First-principles data

According to r2SCANh, K2NaLaTc2O10 [P-4m2] has an average volume per atom of 16 Å3/atom.

According to r²SCAN, La$_{2}$Ag$_{2}$Zn$_{15}$ [R$\bar{3}$m] has an average volume per atom of 17 Å3/atom.

At the r²SCAN level, ScIn$_{2}$CrS$_{6}$ [R3] shows an average volume per atom of 21 Å3/atom.

According to r2SCAN+U, Bi$_{17}$W$_{3}$O$_{34}$ [P1] has an average volume per atom of 16 Å3/atom.